With r2SCAN, we obtain for AgYO₂ [Pnma] a 4d-projected electron count per Ag site in the occupied bands of 9.7, an occupied Ag 4d band center relative to the valence band maximum of -3.28 eV, a 4d-projected electron count per Y site in the occupied bands of 1.2, an occupied Y 4d band center relative to the valence band maximum of -3.32 eV, a 2p-projected electron count per O site in the occupied bands of 5.0 and an occupied O 2p band center relative to the valence band maximum of -2.79 eV.